Calculated properties

| formula | space group | theory | result |
|---|---|---|---|
| Rb2NpCl8 | P-1 | r²SCAN+rVV10 | cell volume (Z = 1) 342.9 Å³ |
| ordered Sn0.5Ge0.5Te | Pmn2_1 | rVV10 | volume of the unit cell (8 atoms) 256.1 Å³; volume per atom 32.01 Å³ |